Simulation summary

With r2SCAN meta-GGA, we obtain for Ru2RhNiAl4 (#25) (-3% uniaxial strain along [100]) a longest Rh bond length in the first coordination shell of 2.995 Å and an average Poisson strain of 0.835 %.